At the DFT (r2SCAN) level, K2RhCl2F4 (No. 139) shows a number of 3p electrons per potassium atom in filled states of 6.0, a K 3p-band center vs. VBM (occupied states) of -11.82 eV, a number of 4d electrons per rhodium atom in filled states of 6.8, a Rh 4d-band center vs. VBM (occupied states) of -3.36 eV, a number of 3p electrons per chlorine atom in filled states of 5.5 and a Cl 3p-band center vs. VBM (occupied states) of -1.85 eV.

At the DFT (r2SCAN) level, SrMnIrP2 (No. 119) shows a number of 3d electrons per manganese atom in filled states of 5.8, a barycentre of the filled part of the Mn 3d band referenced to the Fermi energy of -2.57 eV, a number of 5d electrons per iridium atom in filled states of 8.1, a barycentre of the filled part of the Ir 5d band referenced to the Fermi energy of -3.80 eV, a number of 3p electrons per phosphorus atom in filled states of 4.0 and a barycentre of the filled part of the P 3p band referenced to the Fermi energy of -4.30 eV.